Calculated properties

| compound | symmetry | theory | remark | result |
|---|---|---|---|---|
| Ba3SrSn4O12 | P-42m | rigid-ion Morse (force field) | doubtful | unit cell volume 278.0 Å³; number of formula units Z 1; volume per atom 13.90 Å³ |
| Tl2As2TiS6 | P-3 | optB88-vdW | - | unit cell volume 277.8 Å³; number of atoms in the cell 11 |
| RbCuSi2 | P42/mmc | r2SCAN meta-GGA | doubtful: two programs disagree under PBEsol | volume of the conventional unit cell 330.1 Å³; number of atoms in the cell 8 |
| CsPt2Te3 | R-3m | r2SCAN+rVV10 | - | cell volume (hexagonal axes) 1169 Å³; number of atoms in the cell 36 |
| ZrNi2Si5 | I4/mmm | SOGGA | - | unit cell volume 212.1 Å³; number of atoms in the cell 16; volume per atom 13.26 Å³ |
| Cu2GeTeSe2 | Cmc21 | PET-OMat-S (machine-learned potential) | - | unit cell volume (24 atoms) 573.2 Å³ |
| RbLiZrF6 | P312 | HSE06 hybrid DFT | - | unit cell volume (9 atoms) 158.7 Å³; volume per atom 17.63 Å³ |
| CaMnO2 | P4/mmm | r2SCAN-L | not the ground state | unit cell volume (4 atoms) 47.95 Å³; volume per atom 11.99 Å³ |
| Mn2PdSi | Fm-3m | r2SCAN meta-GGA | - | volume of the unit cell 227.4 Å³; number of atoms in the cell 16; volume per atom 14.21 Å³ |
| TiWInC | P63mc | HSE03 | - | unit-cell volume 115.8 Å³; number of atoms in the cell 8 |
| V2GaC | P63/mmc | r2SCAN meta-GGA | - | volume of the conventional unit cell 94.16 Å³; number of atoms in the cell 8 |
| Li6PO5F | F-43m | HSE06 hybrid DFT | - | unit cell volume 532.8 Å³; number of formula units Z 4; volume per atom 10.25 Å³ |